Computed values

[r2SCAN] Sr2PdPt3Ge4 [P-4m2, No. 115]: optical absorption per unit volume of a small spherical particle in water between 400 and 700 nm = 31 μm²/μm³, optical absorption per unit volume of a small spherical particle in water between 700 and 1350 nm = 4.5 μm²/μm³
[r2SCAN] TiTaMo [C2/m, No. 12]: optical absorption per unit volume of a small spherical particle in water between 400 and 700 nm = 11 μm²/μm³, optical absorption per unit volume of a small spherical particle in water between 700 and 1350 nm = 4.2 μm²/μm³
[r2SCAN] IrIn6Ge2 [P-62m, No. 189]: optical absorption per unit volume of a small spherical particle in water between 400 and 700 nm = 9.3 μm²/μm³, optical absorption per unit volume of a small spherical particle in water between 700 and 1350 nm = 2.7 μm²/μm³
[r2SCAN] V6InGe [Pm-3]: optical absorption per unit volume of a small spherical particle in water between 400 and 700 nm = 11 μm²/μm³, optical absorption per unit volume of a small spherical particle in water between 700 and 1350 nm = 4.1 μm²/μm³
[r2SCAN] Y2CO [R-3m, No. 166]: optical absorption per unit volume of a small spherical particle in water between 400 and 700 nm = 14 μm²/μm³, optical absorption per unit volume of a small spherical particle in water between 700 and 1350 nm = 5.6 μm²/μm³
[r2SCAN] BaZnGa6 [P4/mmm, No. 123]: optical absorption per unit volume of a small spherical particle in water between 400 and 700 nm = 11 μm²/μm³, optical absorption per unit volume of a small spherical particle in water between 700 and 1350 nm = 3.8 μm²/μm³
[r2SCAN] La2Pd4Ge3As [P4mm, No. 99]: optical absorption per unit volume of a small spherical particle in water between 400 and 700 nm = 21 μm²/μm³, optical absorption per unit volume of a small spherical particle in water between 700 and 1350 nm = 8.8 μm²/μm³
[r2SCAN] Ni5Sb2 [C2/m]: optical absorption per unit volume of a small spherical particle in water between 400 and 700 nm = 21 μm²/μm³, optical absorption per unit volume of a small spherical particle in water between 700 and 1350 nm = 6.5 μm²/μm³
[r2SCAN] Sc6MgAl [P4/mmm]: optical absorption per unit volume of a small spherical particle in water between 400 and 700 nm = 24 μm²/μm³, optical absorption per unit volume of a small spherical particle in water between 700 and 1350 nm = 6.0 μm²/μm³
[r2SCAN] RhPt3B2 [C2/m]: optical absorption per unit volume of a small spherical particle in water between 400 and 700 nm = 16 μm²/μm³, optical absorption per unit volume of a small spherical particle in water between 700 and 1350 nm = 6.6 μm²/μm³
[r2SCAN+rVV10] In7Sn2Bi3 [P2/m, No. 10]: optical absorption per unit volume of a small spherical particle in water between 400 and 700 nm = 5.7 μm²/μm³, optical absorption per unit volume of a small spherical particle in water between 700 and 1350 nm = 1.6 μm²/μm³
[r2SCAN] Ca3Zn2Si3 [Cmcm, No. 63]: optical absorption per unit volume of a small spherical particle in water between 400 and 700 nm = 14 μm²/μm³, optical absorption per unit volume of a small spherical particle in water between 700 and 1350 nm = 6.0 μm²/μm³